Simulation summary

crystal; space group; case; functional; result
c-BAs; -; biaxial ε∥ = +3%, (001) plane; LDA (VWN); hole mass (harmonic mean over directions) 0.213 m_e
K4Ti3O8; R-3m; -; r2SCAN; volume 18.2 Å³ per atom